First-principles data

Ca3Ga2O6 (space group I4/mmm) by r²SCAN+D3(BJ)-ATM → calculated bandgap energy 2.28 eV
Cu2FeO2(BO3) (space group P21/c) by r²SCAN+U → magnetic moment per atom 0.00 Bohr magnetons per atom
Rb2Np3HfO12 (space group R-3m) by r²SCAN+U → distance to the convex hull 41 meV/atom, ρ 6.40 g/cm³
MgAu5 (space group C2/m) by r2SCAN meta-GGA → Drude plasma frequency 7.31 eV, vF,rms 11.2 ×10⁵ m/s, product of resistivity and mean free path 10.7 ×10⁻¹⁶ Ω m², minimum unscreened plasma frequency 6.90 eV, largest principal plasma frequency 7.99 eV, ρλ product along the best axis 9.28 ×10⁻¹⁶ Ω m²
LaPrO2Te (space group I4mm) by r2SCAN meta-GGA → heat of formation -3.22 eV atom⁻¹
HfZrTi2Ni4Ge4 (space group Pm), [010]–[001] shear strain: +3.38% by r2SCAN meta-GGA → strain energy 5.144 meV/atom, stress in shear 3.099 GPa
LaRhC2 (space group Cc) by r2SCAN meta-GGA → principal EFG component Vzz at the La site 5.10 ×10²¹ V/m², La-site field-gradient asymmetry parameter 0.60, size of the La NMR quadrupolar coupling CQ 25.4 MHz, highest ν_NQR(La) 5.23 MHz, principal EFG component Vzz at the Rh site 19.5 ×10²¹ V/m², Rh-site field-gradient asymmetry parameter 0.15
Zr2NbAl2 (space group P4/mbm) by r2SCAN meta-GGA → C11 200 GPa, C12 67.5 GPa, C13 89.1 GPa, C33 155 GPa, C44 102 GPa, C66 83.3 GPa
ZnPb4SSe4 (space group Imm2) by DFT (PBEsol) → lowest zone-center optical phonon frequency (negative if imaginary) -102.6 1/cm
Li2PtS3 (space group P-31m) by r²SCANh → heat of formation -0.95 eV atom⁻¹
Sr2MgAsP (space group Cmc21), valence-band holes by HSE06 + spin-orbit coupling → Seebeck coefficient (1e+18 cm⁻³ doping, 300 K) 467 uV/K, Seebeck coefficient (1e+19 cm⁻³ doping, 300 K) 273 uV/K, Seebeck coefficient (1e+20 cm⁻³ doping, 300 K) 114 uV/K, Seebeck coefficient (1e+21 cm⁻³ doping, 300 K) 42 uV/K
Ga4C2SSe (space group I-4) by r2SCAN meta-GGA → heat of formation -0.24 eV atom⁻¹
amorphous Si0.7Al0.22Zr0.08O0.87N0.68 by r²SCAN with HSE06's shift (remark: a learned potential made the glass) → calculated optical band gap Eg from the Tauc plot 4.365 eV, index of refraction at 633 nm 1.845
MgCo3MnO8 (space group C2) by r²SCAN+U → magnetic moment per atom 0.00 Bohr magnetons per atom
Hf2ZrO (space group Pnna) by r2SCAN meta-GGA → calculated Eg^SOC 0.00 eV
LaAg2Zn (space group R-3m) by MACE-MPA-0 (machine-learned potential) → compression modulus 65 GPa
amorphous Bi2O3-Al2O3-GeO2 (29.9 mol% Al2O3 and 13.1 mol% GeO2, balance Bi2O3) by r²SCAN+rVV10 (remark: a learned potential made the glass) → minimum thermal conductivity κ_min at room temperature from the Cahill model 0.58 W m-1 K-1, high-temperature minimum thermal conductivity (Cahill model) 0.61 W m-1 K-1, longitudinal sound velocity 3.24 km s⁻¹, transverse sound speed cT 1.79 km s⁻¹
Na3VOS3 (space group Cmc21) by r2SCAN meta-GGA (remark: signs depend on the cell's orientation) → piezoelectric stress constant (e15) 0.07 C m⁻², piezoelectric stress constant (e24) 0.13 C m⁻², piezoelectric stress constant (e31) 0.11 C m⁻², piezoelectric stress constant (e32) 0.09 C m⁻², piezoelectric stress constant (e33) -0.22 C m⁻²
ordered GeSe0.25Te0.75 (space group Pm) by GW (G0W0@HSE06) → calculated smallest direct gap 0.481 eV
Fe6AlSi (space group P4/mmm) by r2SCAN meta-GGA → heat of formation -0.19 eV atom⁻¹
TiAg2Sb (space group P4/mmm) by HSE06 hybrid DFT → lowest zone-center optical phonon frequency (negative if imaginary) 67.46 1/cm
Ba2RhTeO6 (space group R-3m) by r²SCAN + spin-orbit coupling (remark: The undoped crystal's own electrons and holes change the coefficient by 10 μV/K or more up to 10¹⁸ per cm³ at 900 K, and the second set's often at heavier doping and lower temperature too. Those values hang on the gap, and on giving electrons and holes the same relaxation time. r2SCAN usually makes a gap too narrow. HSE06 gives these bands a gap of 1.47 eV) → thermoelectric power of the undoped crystal parallel to the a axis at 600 K 604 uV/K, thermoelectric power of the undoped crystal parallel to the a axis at 900 K 421 uV/K, intrinsic c-axis thermopower at 600 K -201 uV/K, intrinsic c-axis thermopower at 900 K -179 uV/K
Tm4Mn4Sn7 (space group I4/mmm) by r2SCAN meta-GGA → Tm 5d partial density of states at the Fermi level per eV per Tm atom 0.39, Mn 3d partial density of states at the Fermi level per eV per Mn atom 0.36, Sn 5s partial density of states at the Fermi level per eV per Sn atom 0.029, Sn 5p partial density of states at the Fermi level per eV per Sn atom 0.16
CsAs4F13 (space group I-4) by r2SCAN meta-GGA (remark: signs depend on the cell's orientation) → lattice-mediated part of the Pockels coefficient r63 -12.6 pm/V, lattice-mediated part of the Pockels coefficient r13 -12.0 pm/V, lattice-mediated part of the Pockels coefficient r51 -6.59 pm/V, lattice-mediated part of the Pockels coefficient r41 -1.44 pm/V
NaTeO2Br (space group P21/m) by r²SCAN + spin-orbit coupling → spin splitting ΔEVB 0.00 meV, valence-band linear Rashba/Dresselhaus spin-splitting coefficient 0.00 eV Å, SOC-induced conduction-band spin splitting 0.00 meV, spin-splitting parameter α of the conduction band 0.00 eV Å
cubic nickel diphosphide (space group Pa-3) by HSE06 + spin-orbit coupling → S_undoped(300 K) with DOS scattering 99 uV/K, S_undoped(600 K) with DOS scattering 86 uV/K, S_undoped(900 K) with DOS scattering 68 uV/K
amorphous Si41Al30La29 oxynitride with 32% N by r²SCAN+rVV10 (remark: a learned potential made the glass; this method failed its lab check; its conductivities tend to be low) → thermal conductivity (Allen-Feldman, 100 K) 0.370 W m-1 K-1, thermal conductivity (Allen-Feldman, 150 K) 0.531 W m-1 K-1, thermal conductivity (Allen-Feldman, 200 K) 0.648 W m-1 K-1, thermal conductivity (Allen-Feldman, 250 K) 0.734 W m-1 K-1, thermal conductivity (Allen-Feldman, 400 K) 0.881 W m-1 K-1, thermal conductivity (Allen-Feldman, 500 K) 0.930 W m-1 K-1
D022 tantalum trialuminide, electrons as charge carriers by HSE06 + spin-orbit coupling → peak relaxation-time-normalized power factor at room temperature 1.9 ×10¹⁰ W/(m K² s), peak relaxation-time-normalized power factor at 600 K 3.7 ×10¹⁰ W/(m K² s), peak relaxation-time-normalized power factor at 900 K 11 ×10¹⁰ W/(m K² s)
SrRh2SiP (space group I4mm) by r2SCAN meta-GGA → volume-normalized absorption cross section of a small nanosphere in water (400–700 nm) 19 μm²/μm³, volume-normalized absorption cross section of a small nanosphere in water (700–1350 nm) 6.5 μm²/μm³
NaDyIn2Cl6 (space group R3) by r²SCAN+rVV10 → electron effective mass in the ab plane 1.3 m_e, electron mass parallel to the c-axis 0.48 m_e
SbAsSe3 (space group Pnma), Se on the Sb site by r²SCAN+rVV10 with HSE06 band edges → 300 K emission peak width (FWHM) for capture of a VBM hole by the 0 charge state 0.24 eV
Mo2SSe2Te (space group P-6m2), neutral Mo vacancy (next to 3 Se and 3 Te), supercell of 36 atoms by r2SCAN meta-GGA (remark: doubtful) → total spin moment per cell 0.125 μB, maximum local spin moment 0.037 μB